DFT results

Formula, Symmetry, Case, Theory, Remark, Result
Ga₂InN₃(100) surface, Cmc2₁, -, r2SCAN, -, E_surf 1.75 J m⁻²
CsK₂Mn₃P₄O₁₄Cl, P2/c, -, r2SCAN+U, -, "bulk-to-shear modulus ratio 1.58; speed of longitudinal sound waves 4.94 km s⁻¹; transverse wave speed cT 2.90 km s⁻¹; average elastic wave velocity vm 3.21 km s⁻¹; Debye temperature TD 385 K; κL,min 0.97 W/(m·K)"
Ga₃InPd₄Ba₂, P-4m2, -, r2SCAN, -, 11 component of the elastic stiffness tensor in Voigt notation 102 GPa; 12 component of the elastic stiffness tensor in Voigt notation 55.0 GPa; 13 component of the elastic stiffness tensor in Voigt notation 63.2 GPa; 33 component of the elastic stiffness tensor in Voigt notation 91.9 GPa; 44 component of the elastic stiffness tensor in Voigt notation 26.4 GPa; 66 component of the elastic stiffness tensor in Voigt notation 7.1 GPa
ordered Hg₀.₅Cd₀.₅Te(31-3) surface, Cm, "HgCdTe₂-terminated, with HgCdTe₂ beneath", r2SCAN+rVV10, -, γ_avg 0.28 J m⁻²; half the trace of the mean surface stress tensor (tensile positive) 0.3 N/m
Hf₂C, P-31m, -, HSE06, -, minimum optical phonon frequency ω_min at the Γ point (imaginary modes negative) 47.27 1/cm
Zn₂NbZr₃, P4/mmm, -, r2SCAN, -, niobium electric field gradient (Vzz) 6.11 ×10²¹ V/m²; asymmetry parameter of the electric field gradient at Nb 0.00; absolute value of eQV_zz/h at the niobium nucleus 47.3 MHz; highest nuclear quadrupole resonance frequency of niobium 7.88 MHz; zinc electric field gradient (Vzz) -0.84 ×10²¹ V/m²; asymmetry parameter of the electric field gradient at Zn 0.00
PbBi₃Ge₅O₁₈As, P1, -, r2SCANh, -, "calculated smallest direct band-gap energy Eg,dir 4.06 eV; bandgap calculated with spin–orbit coupling (SOC) 3.87 eV; E_hull (compound itself excluded from the hull) 43 meV/atom"
NH4CmP4O12, C2/c, -, r2SCAN, -, absolute local spin moment on curium including SOC 6.34 μB; net spin magnetic moment including spin–orbit interaction 6.84 μB per formula unit
a-SnZnMgOx (Sn:Zn:Mg = 57:27:16), -, -, r2SCAN+rVV10, a learned potential made the glass; this method failed its lab check; its conductivities tend to be low, kAF (T = 300 K) 0.810 W/(m·K); thermal diffusivity D at T = 300 K 0.319 mm²/s
R-3m CsICl2(01-12) on R-3m AgScO2(0001), -, -, r2SCAN+rVV10, -, work per unit area to separate the interface into two free surfaces 0.61 J m⁻²; minimum atom–atom distance between film and substrate 2.41 Å; interfacial dipole shift 1.53 eV
Zr₈C₃N₂, C2/m, -, r2SCAN, "metallic, and in good metals electrons carry most of the heat", "bulk-to-shear modulus ratio 1.66; speed of longitudinal sound waves 6.70 km s⁻¹; transverse wave speed cT 3.88 km s⁻¹; average elastic wave velocity vm 4.30 km s⁻¹; Debye temperature TD 512 K; κL,min 1.3 W/(m·K)"
ZnY₂Ca, P4/mmm, -, r2SCAN, -, "ε″ (interband, 0.5 eV) 75; ε″ (interband, 0.75 eV) 49; ε″ (interband, 1 eV) 39; ε″ (interband, 1.25 eV) 24; ε″ (interband, 1.5 eV) 22; ε″ (interband, 2 eV) 16"